First-principles data

Calculations on Ge2Mn2O5 (P-3m1) with rev-vdW-DF2 yield a unit-cell volume (9 atoms) of 105.6 Å³.
With LDA, we obtain for Sc₂Se₃ (Immm) a unit-cell volume (10 atoms) of 229.6 Å³.
With r2SCAN, we obtain for Ni₃Au₃Sn₂ (R3̄m) a unit-cell volume (hexagonal axes) of 389.5 Å³ and a number of formula units Z of 3.
Calculations on SrPbTiSnO₆ (Pmm2) with r2SCAN yield a unit-cell volume (Z = 1) of 129.9 Å³.